Simulation summary

pilsenite (Bi4Te3) was studied in PBEsol, where its unit cell volume (hexagonal axes, Z = 3) equals 708.2 Å³ and its volume per atom equals 33.72 Å³.
monoclinic Br4Cl2H2K7Rb (Cm) was studied in HSE06, where its unit cell volume equals 1070 Å³ and its number of atoms in the cell equals 32.
orthorhombic indium monobromide (Cmcm) was studied in LDA, where its volume of the conventional unit cell equals 232.7 Å³ and its number of formula units Z equals 4.
tetragonal Be7P2Se4 (P-4m2) was studied in r²SCAN, where its unit-cell volume equals 202.8 Å³, its number of formula units Z equals 1 and its volume per atom equals 15.60 Å³.
Lu2HgF6 (Fm-3m) was studied in r²SCAN, where its unit-cell volume (36 atoms) equals 646.2 Å³ and its volume per atom equals 17.95 Å³.
WZ aluminium arsenide was studied in r²SCAN+D4, where its volume of the conventional unit cell equals 90.59 Å³ and its number of formula units Z equals 2.
cubic lanthanum iron oxide (Pm-3m) was studied in SevenNet-0 (machine-learned potential), where its volume of the unit cell equals 61.89 Å³ and its number of atoms in the cell equals 5.
Within r²SCAN, monoclinic GaTa2Te2 (gallium tantalum telluride) (C2/m) is found to have a volume of the conventional unit cell (40 atoms) of 1027 Å³.
RbSeO2F (Cmc21) was studied in r²SCAN, where its cell volume V (20 atoms) equals 368.4 Å³ and its volume per atom equals 18.42 Å³.
Within r²SCAN, BaRh2B2C (I4/mmm) is found to have a cell volume (Z = 2) of 164.8 Å³.
trigonal Mo3S6Se2Sn (P3m1) was studied in HSE06+D3(BJ), where its unit cell volume (12 atoms) equals 218.9 Å³.
Fe2Co3RhSi2 (P-4m2) was studied in r²SCAN+rVV10, where its unit cell volume (8 atoms) equals 92.16 Å³.